## BaCeSn2S6 (space group Pmc21)
DFT (r2SCAN) results
current spin polarization: -12 %

## LaPdIn4 (space group Cmcm)
DFT (r2SCAN) results
spectral extent of optical hyperbolicity: 0.00 eV
mean imaginary part of the interband dielectric function from 800 to 2500 nm: 48